HSE06 hybrid DFT predicts that Ge2HBr·2H2O in Cm, monoclinic has a calculated band gap of 1.36 eV.
HSE06 hybrid DFT gives CsTl(NO3)2 in P-6m2, hexagonal a calculated band gap of 4.53 eV.